DFT results

At the r²SCAN+rVV10 level, BaCuTe2 in P4/nmm, No. 129 shows a unit cell volume (Z = 2) of 242.9 Å³.

According to DFT-r2SCAN, Ca2LuSbO6 in P21/c, No. 14 has a unit cell volume (Z = 2) of 255.8 Å³ and a volume per atom of 12.79 Å³.